As measured, PdTe (P63/mmc) has a formation enthalpy of -37.7 kJ/mol, or -0.195 eV/atom (kotulskite, 298.15 K). NiAs-type palladium monotelluride was studied in rSCAN, where its formation energy equals -0.35 eV/atom.

Rb2YAcO4 in P2/m was studied in r2SCAN, where its hole mass (at 3° from a) equals 0.68 m_e, its hole mass (along b) equals 1.4 m_e and its hole mass (at 3° from the normal to the ab plane) equals 3.1 m_e.

CaZr4(PO4)6 in R-3 was studied in r2SCAN, where its mean on site force constant (Ca) equals 86 N/m, its mean on site force constant (Zr) equals 407 N/m, its mean on site force constant (P) equals 1019 N/m and its mean on site force constant (O) equals 351 N/m.

CoAu5 in Cmmm was studied in SevenNet-l3i5 (machine-learned potential) (remark: not the ground state; doubtful: it relaxed to a cell whose proportions differ from the given one's by over 8%), where its lowest optical phonon at the zone centre (negative if imaginary) equals 49.68 cm⁻¹.

The (101) surface plane of Ag2GaAlSe4 in I-4 (outermost layer Ag, subsurface Se, Ag, Se and Al, from the bulk band edges) was studied in HSE06, where its surface ionization energy equals 6.00 eV.

Within r2SCAN, Y4RuAg3 in P4/mmm is found to have a nearest neighbours (Y–Ru) of 2.98 Å and a nearest neighbours (Y–Ag) of 3.11 Å.

CaHfIr2Al in I-4m2 was studied in r2SCAN, where its shear modulus equals 37.2 GPa, its Young's modulus equals 102 GPa, its Poisson ratio equals 0.37, its density equals 10.5 g/cm³, its hydrostatic bulk modulus equals 129 GPa and its universal anisotropy index equals 0.74.

Within r2SCAN, the (401) surface plane of MnFe6Co2 in C2/m is found to have a work function of 4.75 eV.

ZrTiRh4Zn2 in P4/mmm was studied in r2SCAN, where its permittivity at 633 nm (ε1) equals -0.71 and its permittivity at 633 nm (ε2) equals 17.

Within r2SCAN+D3(BJ), C5H10N10O2 in P-1 (at 0.5 GPa) (remark: doubtful: the cell isn't fully relaxed) is found to have a calculated smallest direct gap of 3.544 eV.

N-type carriers in Hg5Te4S in R3m was studied in r2SCAN + SOC (remark: The undoped crystal's own electrons and holes change the coefficient by 10 μV/K or more up to 10¹⁹ per cm³ at 300 K, up to 10²⁰ at 600 K and up to 10²⁰ at 900 K, and the second set's often at heavier doping and lower temperature too. Those values hang on the gap, and on giving electrons and holes the same relaxation time. r2SCAN usually makes a gap too narrow), where its Seebeck coefficient at 300 K (doping 1e+19 per cm³) equals -117 μV/K and its Seebeck coefficient at 300 K (doping 1e+20 per cm³) equals -84 μV/K.

CoAl2 in P-62m was studied in r2SCAN, where its volume equals 12.8 Å³/atom.

Ta6MnRu5 in Immm was studied in r2SCAN, where its formation energy equals -0.32 eV/atom.

Within r2SCAN, LaCoPd2Ga4 in R-3m is found to have a volume of 17.4 Å³/atom.

Ba2Ag15Sn2 in R-3m was studied in r2SCAN, where its electrons per atom (filled shells, Ba 5p) equals 6.0, its band centre from the Fermi level (filled shells, Ba 5p) equals -13.90 eV, its electrons per atom (filled shells, Ag 4d) equals 9.9, its band centre from the Fermi level (filled shells, Ag 4d) equals -4.78 eV, its electrons per atom (filled shells, Sn 5s) equals 1.7 and its band centre from the Fermi level (filled shells, Sn 5s) equals -7.14 eV.

As2S5 (arsenic pentasulfide) in C2/c was studied in r2SCAN + SOC, where its undoped conductivity over relaxation time (best conducting, 900 K) equals 0.0026 ×10¹⁸ per Ω m s, its undoped conductivity over relaxation time (second, 900 K) equals 0.00034 ×10¹⁸ per Ω m s and its undoped conductivity over relaxation time (third, 900 K) equals 0.00025 ×10¹⁸ per Ω m s.

RbBiO2 in C2/c was studied in r2SCAN, where its density equals 6.33 g/cm³, its energy above competing phases equals -27 meV/atom and its cohesive energy equals 3.62 eV/atom.

Within r2SCAN, In3GaO6 in Cmc2_1 is found to have a switching barrier upper bound of 154 meV/atom, a polar well depth upper bound of 70.9 meV/atom, an ideal switching field upper bound of 222 MV/cm and a non-polar reference's energy above the crystal of 112 meV/atom.

Within r2SCAN, Sr2Rh4Bi3 in Cmce is found to have a unscreened plasma energy of free electrons of 2.76 eV, a least unscreened plasma energy over polarisations of 2.43 eV, a lowest plasmon of 13.12 eV, a plasmonic quality −ε1/ε2 at 633 nm of 0.20, a sunlight absorbed by an opaque piece of 43 % and a daylight through a 10 nm film of 35 %.

Within r2SCAN, In4AlBP2Bi4 in C222 (2/2 SL) is found to have a formation energy of 0.07 eV/atom.

Within r2SCAN+rVV10 shifted to the HSE06 gap, LiAu(IO3)4 in P-1 is found to have an onset of direct absorption at 1 per μm of 3.26 eV, a calculated onset above band gap of 0.17 eV, an onset of direct absorption at 10 per μm of 3.66 eV, a direct absorption at 589 nm of 0.00 per μm and an efficiency of an ideal solar cell 0.5 μm thick by direct absorption of 2.3 %.

K5H3Br2 in C2/m was studied in r2SCAN+rVV10, where its energy above hull equals 17 meV/atom, its cohesive energy equals 2.42 eV/atom and its density equals 2.16 g/cm³.

Pa-3 PtAs2(100) on I-43d Th3P4(100) was studied in r2SCAN+rVV10, where its work of separation equals 1.52 J/m², its shortest distance across equals 2.28 Å and its interface dipole equals 1.55 eV.

Within r2SCAN + SOC, Mg2ZnCrN4 in I-42m (remark: The undoped crystal's own electrons and holes change the coefficient by 10 μV/K or more up to 10¹⁹ per cm³ at 900 K, and the second set's often at heavier doping and lower temperature too. Those values hang on the gap, and on giving electrons and holes the same relaxation time. r2SCAN usually makes a gap too narrow. HSE06 gives these bands a gap of 1.91 eV) is found to have a undoped Seebeck coefficient (600 K) of -216 μV/K and a undoped Seebeck coefficient (900 K) of -155 μV/K.